{"formula": "PBrCl4", "sg": "No. 129", "xc": "r2SCAN+rVV10, harmonic", "ω_upper/ω_lower of the lowest phonon gap (r2SCAN, 1 if none)": 1.51, "phonon zero-point energy computed with the r2SCAN functional [meV per atom]": 40.4, "S_vib(298 K, r2SCAN) [J/(mol K)]": 213.6}
{"formula": "AuNbZr2", "sg": "No. 123", "xc": "PBEsol+DMFT", "Sommerfeld constant [mJ/(mol K²)]": 10.356}
{"formula": "In4PdSr", "sg": "No. 63", "xc": "r2SCAN", "E_above_hull [meV per atom]": 2, "E_coh per atom [eV per atom]": 3.14, "electronic density of states at the Fermi level N(EF) [per eV per atom]": 0.35, "unrenormalized Sommerfeld coefficient γ0 [mJ/(mol K²)]": 4.86, "crystallographic density Dx [g/cm^3]": 7.33}
{"formula": "HfCr3GaSe8", "sg": "No. 160", "xc": "r2SCAN", "entropy of lattice vibrations at 50 K [J/(mol K)]": 46, "entropy of lattice vibrations at 100 K [J/(mol K)]": 146, "entropy of lattice vibrations at 200 K [J/(mol K)]": 317, "entropy of lattice vibrations at 298 K [J/(mol K)]": 436, "entropy of lattice vibrations at 600 K [J/(mol K)]": 655, "entropy of lattice vibrations at 1000 K [J/(mol K)]": 819}
{"formula": "Y6C3S", "sg": "P21/m", "xc": "r2SCAN", "E_above_hull [meV per atom]": 86, "E_coh per atom [eV per atom]": 5.83, "electronic density of states at the Fermi level N(EF) [per eV per atom]": 0.35, "unrenormalized Sommerfeld coefficient γ0 [mJ/(mol K²)]": 8.2, "crystallographic density Dx [g/cm^3]": 4.71}
{"formula": "Nb2GaN", "sg": "P63/mmc", "xc": "r2SCAN", "E_above_hull [meV per atom]": 82, "E_coh per atom [eV per atom]": 5.93, "electronic density of states at the Fermi level N(EF) [per eV per atom]": 0.28, "unrenormalized Sommerfeld coefficient γ0 [mJ/(mol K²)]": 2.60, "crystallographic density Dx [g/cm^3]": 8.10}
{"formula": "Sr2N (strontium subnitride)", "sg": "No. 164", "xc": "r2SCAN+rVV10", "E_above_hull [meV per atom]": 0.0, "E_coh per atom [eV per atom]": 3.62, "electronic density of states at the Fermi level N(EF) [per eV per atom]": 0.28, "unrenormalized Sommerfeld coefficient γ0 [mJ/(mol K²)]": 1.98, "crystallographic density Dx [g/cm^3]": 3.57, "experiment": "Sr2N (R-3m): density 3.547 g/cm³ (X-ray)"}
{"formula": "AlNi3Y4", "sg": "No. 25", "xc": "r2SCAN", "E_above_hull [meV per atom]": 58, "E_coh per atom [eV per atom]": 4.62, "electronic density of states at the Fermi level N(EF) [per eV per atom]": 0.65, "unrenormalized Sommerfeld coefficient γ0 [mJ/(mol K²)]": 12.24, "crystallographic density Dx [g/cm^3]": 5.46}
{"formula": "VNiGa", "sg": "P-6m2", "case": "(11-20) surface, 4.1 Å film", "xc": "PBEsol+DMFT", "Sommerfeld constant [mJ/(mol K²)]": 22.266}
{"formula": "Zn2Ba3Si4", "sg": "No. 12", "xc": "r2SCAN", "E_above_hull [meV per atom]": 0.0, "E_coh per atom [eV per atom]": 3.58, "electronic density of states at the Fermi level N(EF) [per eV per atom]": 0.24, "unrenormalized Sommerfeld coefficient γ0 [mJ/(mol K²)]": 5.04, "crystallographic density Dx [g/cm^3]": 4.61}
{"formula": "Ni5Lu", "sg": "No. 191", "xc": "r2SCAN", "E_above_hull [meV per atom]": 0.0, "E_coh per atom [eV per atom]": 4.90, "electronic density of states at the Fermi level N(EF) [per eV per atom]": 0.72, "unrenormalized Sommerfeld coefficient γ0 [mJ/(mol K²)]": 10.20, "crystallographic density Dx [g/cm^3]": 10.04}
{"formula": "W3V", "sg": "No. 225", "xc": "PBEsol+DMFT", "Sommerfeld constant [mJ/(mol K²)]": 4.184}
{"formula": "RhLaBa2", "sg": "No. 129", "xc": "r2SCAN", "E_above_hull [meV per atom]": 48, "E_coh per atom [eV per atom]": 3.72, "electronic density of states at the Fermi level N(EF) [per eV per atom]": 0.64, "unrenormalized Sommerfeld coefficient γ0 [mJ/(mol K²)]": 6.04, "crystallographic density Dx [g/cm^3]": 4.93}
{"formula": "MnNiSeS", "sg": "Pmm2", "case": "+1% uniaxial strain along [010]", "xc": "PBEsol+DMFT", "Sommerfeld constant [mJ/(mol K²)]": 12.500}
{"formula": "(100) Co2ZrP2 surface", "sg": "No. 139", "case": "5.5 Å thick", "xc": "PBEsol+DMFT", "Sommerfeld constant [mJ/(mol K²)]": 11.580}
{"formula": "amorphous HfO2–TiO2–Nb2O5 (70.5 mol% HfO2, 24.2 mol% TiO2, 5.3 mol% Nb2O5)", "xc": "r2SCAN+rVV10", "remark": "a learned potential made the glass", "vibrational entropy at room temperature [k_B per atom]": 2.35, "ZPE [meV per atom]": 70.0}
{"formula": "TaInPdO6", "sg": "No. 102", "xc": "r2SCAN", "entropy of lattice vibrations at 50 K [J/(mol K)]": 9.0, "entropy of lattice vibrations at 100 K [J/(mol K)]": 38.7, "entropy of lattice vibrations at 200 K [J/(mol K)]": 106.2, "entropy of lattice vibrations at 298 K [J/(mol K)]": 166.5, "entropy of lattice vibrations at 600 K [J/(mol K)]": 298.8, "entropy of lattice vibrations at 1000 K [J/(mol K)]": 407.7}
{"formula": "Au3MgBa2Ge4", "sg": "No. 115", "xc": "r2SCAN", "E_above_hull [meV per atom]": 44, "E_coh per atom [eV per atom]": 3.71, "electronic density of states at the Fermi level N(EF) [per eV per atom]": 0.38, "unrenormalized Sommerfeld coefficient γ0 [mJ/(mol K²)]": 8.9, "crystallographic density Dx [g/cm^3]": 8.50, "SOC-corrected formation energy [eV per atom]": -0.567}
{"formula": "PrRu2P2", "sg": "I4/mmm", "xc": "r2SCAN", "heat capacity Cv at 50 K [J/(mol K)]": 30.5, "heat capacity Cv at 100 K [J/(mol K)]": 63.0, "heat capacity Cv at 200 K [J/(mol K)]": 98.5, "heat capacity Cv at 298 K [J/(mol K)]": 111.5, "heat capacity Cv at 600 K [J/(mol K)]": 121.0, "heat capacity Cv at 1000 K [J/(mol K)]": 123.5}
{"formula": "SnIn2Rh2", "case": "thin (10-10)-oriented layer, about 8 Å thick, orientation given in the ordered crystal's axes, with aluminum in place of the outermost indium", "xc": "PBEsol+DMFT", "Sommerfeld constant [mJ/(mol K²)]": 7.370}
{"formula": "NdBa2SbO6", "sg": "No. 148", "xc": "r2SCAN", "heat capacity Cv at 50 K [J/(mol K)]": 56, "heat capacity Cv at 100 K [J/(mol K)]": 114, "heat capacity Cv at 200 K [J/(mol K)]": 176, "heat capacity Cv at 298 K [J/(mol K)]": 206, "heat capacity Cv at 600 K [J/(mol K)]": 236, "heat capacity Cv at 1000 K [J/(mol K)]": 244}
{"formula": "Sr3Ba2Ge3Si4", "sg": "No. 189", "xc": "r2SCAN", "E_above_hull [meV per atom]": 2, "E_coh per atom [eV per atom]": 3.90, "electronic density of states at the Fermi level N(EF) [per eV per atom]": 0.24, "unrenormalized Sommerfeld coefficient γ0 [mJ/(mol K²)]": 6.8, "crystallographic density Dx [g/cm^3]": 4.42}
{"formula": "ZnMgTi2La4N2", "sg": "No. 139", "xc": "PBEsol+DMFT", "Sommerfeld constant [mJ/(mol K²)]": 65.03}
{"formula": "CdRu4Sc5", "sg": "No. 123", "xc": "r2SCAN", "E_above_hull [meV per atom]": 0.0, "E_coh per atom [eV per atom]": 5.21, "electronic density of states at the Fermi level N(EF) [per eV per atom]": 0.57, "unrenormalized Sommerfeld coefficient γ0 [mJ/(mol K²)]": 13.3, "crystallographic density Dx [g/cm^3]": 7.06}
{"formula": "CaPt2Au4", "sg": "I4/mmm", "xc": "r2SCAN", "E_above_hull [meV per atom]": 39, "E_coh per atom [eV per atom]": 4.28, "electronic density of states at the Fermi level N(EF) [per eV per atom]": 0.38, "unrenormalized Sommerfeld coefficient γ0 [mJ/(mol K²)]": 6.30, "crystallographic density Dx [g/cm^3]": 15.58, "SOC-corrected formation energy [eV per atom]": -0.404}
{"formula": "RhSr2F7", "sg": "No. 14", "xc": "r2SCAN", "heat capacity Cv at 50 K [J/(mol K)]": 49, "heat capacity Cv at 100 K [J/(mol K)]": 113, "heat capacity Cv at 200 K [J/(mol K)]": 184, "heat capacity Cv at 298 K [J/(mol K)]": 214, "heat capacity Cv at 600 K [J/(mol K)]": 239, "heat capacity Cv at 1000 K [J/(mol K)]": 246}
{"formula": "HgMgTe2", "sg": "No. 122", "xc": "r2SCAN+rVV10", "heat capacity Cv at 50 K [J/(mol K)]": 49.6, "heat capacity Cv at 100 K [J/(mol K)]": 74.8, "heat capacity Cv at 200 K [J/(mol K)]": 91.6, "heat capacity Cv at 298 K [J/(mol K)]": 95.6, "heat capacity Cv at 600 K [J/(mol K)]": 98.8, "heat capacity Cv at 1000 K [J/(mol K)]": 99.2}
{"formula": "W2TiSiC4", "sg": "P3m1", "case": "+2% biaxial strain in the (0001) plane", "xc": "PBEsol+DMFT", "Sommerfeld constant [mJ/(mol K²)]": 10.912}
{"formula": "Au2PtPd", "sg": "No. 160", "xc": "r2SCAN", "E_above_hull [meV per atom]": 66, "E_coh per atom [eV per atom]": 4.17, "electronic density of states at the Fermi level N(EF) [per eV per atom]": 0.51, "unrenormalized Sommerfeld coefficient γ0 [mJ/(mol K²)]": 4.80, "crystallographic density Dx [g/cm^3]": 17.75, "SOC-corrected formation energy [eV per atom]": -0.020}
{"formula": "Ba4Se2BrCl", "sg": "No. 10", "xc": "r2SCAN+rVV10", "E_above_hull [meV per atom]": 31, "E_coh per atom [eV per atom]": 4.37, "electronic density of states at the Fermi level N(EF) [per eV per atom]": 0.43, "unrenormalized Sommerfeld coefficient γ0 [mJ/(mol K²)]": 8.08, "crystallographic density Dx [g/cm^3]": 4.96}
{"formula": "GaZn2Rh3", "sg": "No. 164", "xc": "r2SCAN", "E_above_hull [meV per atom]": 0.0, "E_coh per atom [eV per atom]": 4.29, "electronic density of states at the Fermi level N(EF) [per eV per atom]": 0.33, "unrenormalized Sommerfeld coefficient γ0 [mJ/(mol K²)]": 4.62, "crystallographic density Dx [g/cm^3]": 10.58}
{"formula": "Ag3GeBr2F6", "sg": "C2/m", "xc": "r2SCAN", "E_above_hull [meV per atom]": 5, "E_coh per atom [eV per atom]": 3.32, "electronic density of states at the Fermi level N(EF) [per eV per atom]": 0.42, "unrenormalized Sommerfeld coefficient γ0 [mJ/(mol K²)]": 12.0, "crystallographic density Dx [g/cm^3]": 5.53}